Computed values

According to PBEsol + SOC, orthorhombic La3SnTe2 (space group Immm, No. 71) has a λ_ep of 0.20, a proportion of the total e-ph coupling strength λ carried by the three lowest-lying branches of 16 %, a superconducting T_c of 0.00 K, a superconducting Tc from anisotropic theory of 0.00 K, an electronic heat capacity coefficient renormalised by electron-phonon coupling of 6.8 mJ/(K² mol of formula units) and an electronic density of states N(E_F) for both spin directions of 0.40 per eV per atom.
According to r2SCAN with HSE06 band edges, V vacancy in Mg2VN3 (space group Cmc21) (in the growth that favours it most) (remark: further charges may be stable) has an E_form at the VBM (q = -3) of 14.82 eV, an E_form at the VBM (q = -4) of 18.03 eV and an E_form at the VBM (q = -5) of 21.71 eV.
At the r²SCAN level, cubic CuMnCr4Se8 (100) (space group F-43m, No. 216) (terminated by Cu over 2 Se and, on the other side, terminated by 2 Se over Cr2Se2) shows a mean surface excess energy per unit area of 0.57 J m⁻² and a mean tensile surface stress τ (in-plane average) of 0.4 N/m.
At the r²SCAN level, tetragonal Mg4NiZn3 (space group P4/mmm, No. 123) shows a hyperbolic spectral bandwidth Δ(ħω) of 0.00 eV and a ⟨ε_2^inter⟩ (800–2500 nm) of 69.